DFT results

PBEsol gives Ca<sub>4</sub>Cd<sub>3</sub>Ag (space group Im-3m, no. 229) a unit-cell volume (16 atoms) of 418.2 Å³ and a volume per atom of 26.14 Å³.
BEEF-vdW gives RbLiZnS2 (space group C2/c) a unit cell volume of 462.7 Å³ and a number of atoms in the cell of 20.
r2SCAN+SOC gives Na<sub>3</sub>LuCl<sub>6</sub> (space group R3, no. 146) a unit cell volume (hexagonal axes) of 764.6 Å³ and a number of atoms in the cell of 30.
r2SCAN gives MgNb2O5 (space group Cmcm) a cell volume of 396.8 Å³ and a number of atoms in the cell of 32.
r2SCAN+rVV10 gives FeGa2Te4 (space group I-4) a volume of the unit cell (Z = 2) of 421.4 Å³ and a volume per atom of 30.10 Å³.
rSCAN gives In<sub>4</sub>PAs<sub>3</sub> (space group Amm2, no. 38) a volume of the unit cell of 442.0 Å³ and a number of formula units Z of 2.
PBEsol predicts that MnSb<sub>4</sub> (space group Fmmm, no. 69) has a volume of the unit cell (Z = 4) of 519.2 Å³.
r2SCAN predicts that Ba2NiLi (space group R3m) has a unit-cell volume (hexagonal axes, Z = 3) of 448.2 Å³.
rev-vdW-DF2 gives B1 yttrium monosulphide a unit cell volume of 166.7 Å³ and a number of formula units Z of 4.
r2SCAN gives Zr<sub>2</sub>RuO<sub>6</sub> (space group P4<sub>2</sub>/mnm, no. 136) a cell volume V of 219.2 Å³ and a number of atoms in the cell of 18.
r2SCAN+U gives Ba<sub>7</sub>MnFe<sub>6</sub>F<sub>34</sub> (space group C2/m, no. 12) a unit cell volume (96 atoms) of 1468 Å³.
SevenNet-0+D3(BJ) (machine-learned potential) predicts that Al<sub>2</sub>AsSbO<sub>8</sub> (space group P222, no. 16) has a volume of the unit cell (12 atoms) of 179.2 Å³.
PET-OMat-S (machine-learned potential) gives Hg<sub>6</sub>SSe<sub>4</sub>Te (space group P3m1, no. 156) a cell volume (Z = 1) of 374.0 Å³ and a volume per atom of 31.16 Å³.
vdW-DF-cx gives SnGeO<sub>2</sub> (space group P4/nmm, no. 129) a cell volume V of 128.4 Å³ and a number of atoms in the cell of 8.
r2SCAN gives Ga2InP2As (space group Pmm2) a unit cell volume of 273.8 Å³ and a number of formula units Z of 2.
PBEsol+SOC gives WIrGe (space group F-43m, no. 216) a unit cell volume of 204.6 Å³ and a number of formula units Z of 4.
r2SCAN predicts that K<sub>3</sub>SnF<sub>9</sub> (space group C2/c, no. 15) has a unit cell volume (Z = 4) of 863.7 Å³.
PBEsol predicts that AgCl (silver monochloride) (space group R3m, no. 160) has a cell volume V (hexagonal axes) of 610.7 Å³, a number of atoms in the cell of 24 and a volume per atom of 25.45 Å³.
r2SCAN gives BaAg5 (space group P6/mmm) a volume of the unit cell (6 atoms) of 136.3 Å³.
LAK predicts that Ga2NSb (space group P3m1) has a unit cell volume of 81.11 Å³, a number of atoms in the cell of 4 and a volume per atom of 20.28 Å³.
vdW-DF2 predicts that half-Heusler TiNiGe (space group F-43m, no. 216) has a unit cell volume of 193.6 Å³ and a number of formula units Z of 4.
r2SCAN+rVV10 gives SiH (space group P-3m1) a unit-cell volume (Z = 2) of 64.17 Å³ and a volume per atom of 16.04 Å³.
r2SCAN predicts that Al<sub>3</sub>NbC<sub>4</sub> (space group Cmmm, no. 65) has a conventional cell volume of 161.2 Å³ and a number of atoms in the cell of 16.
SevenNet-l3i5 (machine-learned potential) predicts that Ru<sub>2</sub>Hf<sub>2</sub>C<sub>3</sub> (space group C2/m, no. 12) has a unit cell volume of 176.0 Å³ and a number of formula units Z of 2.
BEEF-vdW predicts that Mg<sub>3</sub>Pd<sub>4</sub>Al<sub>2</sub> (space group P-3m1, no. 164) has a cell volume V of 144.5 Å³, a number of atoms in the cell of 9 and a volume per atom of 16.06 Å³.
SCAN gives Mg4SeTe3 (space group P3m1) a volume of the conventional unit cell (8 atoms) of 252.7 Å³ and a volume per atom of 31.59 Å³.
MACE-MPA-0 (machine-learned potential) gives KBiHf<sub>2</sub>Se<sub>6</sub> (space group P4/mmm, no. 123) a volume of the unit cell (Z = 1) of 280.7 Å³ and a volume per atom of 28.07 Å³.
EAM (force field) gives WCuNi<sub>2</sub> (space group I-4m2, no. 119) (remark: doubtful: it relaxed to a cell whose proportions differ from the given one's by over 8%) a unit-cell volume (8 atoms) of 96.46 Å³.
r2SCAN+U predicts that La<sub>2</sub>NiO<sub>3</sub>(OH)F (space group Ama2, no. 40) has a volume of the unit cell of 436.3 Å³ and a number of formula units Z of 4.
PET-OMAD-S (machine-learned potential) predicts that PtSn<sub>2</sub> (space group P2<sub>1</sub>/c, no. 14) has a unit cell volume of 270.6 Å³ and a number of formula units Z of 4.
BLYP predicts that BaZrAg (space group P4/nmm, no. 129) (remark: doubtful: it relaxed to a cell whose proportions differ from the given one's by over 8%) has a unit cell volume of 198.6 Å³ and a number of atoms in the cell of 6.
r2SCAN+U gives Fe4B6O13 (space group P1) a unit-cell volume of 242.2 Å³ and a number of formula units Z of 1.